DFT results

According to r2SCAN, Na2SiTeO6 (space group R3) has a heat of formation of -1.97 eV/atom.
At the r2SCAN level, ZnGaSn (space group F$\bar{4}$3m, cubic) shows a Zn 3d electron count per atom (filled states) of 9.9, a zinc 3d band centre (filled states only, Fermi level at zero) of -7.97 eV, a Ga 4s electron count per atom (filled states) of 1.5, a gallium 4s band centre (filled states only, Fermi level at zero) of -5.65 eV, a Ga 4p electron count per atom (filled states) of 2.1 and a gallium 4p band centre (filled states only, Fermi level at zero) of -3.85 eV.
At the PET-MAD-S 1.6 (machine-learned potential) level, ordered PbGe$_{0.25}$Sn$_{0.75}$ (space group Amm2, orthorhombic) ((010)-plane biaxial strain: -0.8%) shows a strain energy per atom of 0.970 meV per atom and a mean in-plane normal stress in the tension-positive convention of -0.539 GPa.
At the r2SCAN+rVV10 level, TlCaTeI (space group R3m, rhombohedral) shows a hole effective mass in the ab plane of 0.76 mₑ and a hole effective mass along the c axis of 0.33 mₑ.
According to r2SCAN, KTi6Bi2 (space group P4/mmm, No. 123) (remark: the magnetic order is undecided) has a net spin moment of 0.12 Bohr magnetons per atom.
At the r2SCAN level, CaCdAg$_4$ (space group F$\bar{4}$3m, cubic) shows a bulk resistivity at room temperature of 15.1 micro-ohm cm.
At the r2SCAN level, SrMg$_3$Ga (space group P2$_1$/m, monoclinic) shows a mean atomic volume of 26.3 Å³ per atom.
At the r2SCAN level, La$_6$Ir$_3$Ag (space group P2$_1$/m, monoclinic) shows a bulk modulus B of 51 GPa.
At the r2SCAN level, AgAu4ZnAl2 (space group R-3m) shows a reflectance at 450 nm of 72 %, a reflectance at 550 nm of 69 %, a reflectance at 633 nm of 69 % and a reflectance at 650 nm of 69 %.
At the r2SCAN level, Zr$_6$MoIn (space group R$\bar{3}$, rhombohedral) (remark: metallic, and in good metals electrons carry most of the heat) shows a B/G ratio of 2.27, a compressional wave velocity of 4.65 km s⁻¹, a S-wave velocity V$_S$ of 2.45 km s⁻¹, an average speed of sound of 2.74 km s⁻¹, a Debye temperature of 291 K and a minimum lattice thermal conductivity κ$_{min}$ of 0.68 W/mK.
At the r2SCAN+rVV10 level, Cs$_2$LiAmBr$_6$ (space group Fm$\bar{3}$m, cubic) shows an E above hull of 0.0 meV per atom, an atomisation energy per atom of 3.43 eV/atom, a density ρ of 4.88 g cm⁻³ and a formation energy with SOC of -1.966 eV/atom.
At the r2SCAN level, Sc$_8$RhGa$_3$ (space group P6$_3$mc, hexagonal) shows a mean Bader charge on scandium atoms of 1.34 e, a mean Bader charge on rhodium atoms of -3.40 e and a mean Bader charge on gallium atoms of -2.43 e.